Crystal; Symmetry; Functional; Remark; Highest zone-center phonon [cm-1]
V4O9; C2/m, #12; r²SCAN+U; without LO-TO splitting; 1062
Al4PAs3; Amm2, #38; GFN1-xTB (tight binding); without LO-TO splitting; 393